DFT results

crystal	space group	case	theory	ε$_{∞}$ (AMSET input)
CdMg$_{2}$Te$_{3}$	Imm2	temperature: 600, bands: hse06, carriers: electrons, doping: 19	perturbation theory (r2SCAN)	5.6